| formula | symmetry | method | result |
|---|---|---|---|
| Sr3NdNi4 | R-3m | r2SCAN, for its lowest face | surface energy 0.35 J/m^2; work function 2.94 eV |
| Sn-doped Ge(001) with −3% applied strain in Bi ambient (Δμ_Bi = −0.25 eV) | - | DFT (r2SCAN) | surface energy γ 0.640 J/m^2; mean value of the surface stress -0.770 N/m; distance to the nearest boundary in the phase diagram 0.40 eV; segregation energy E_seg -0.182 eV |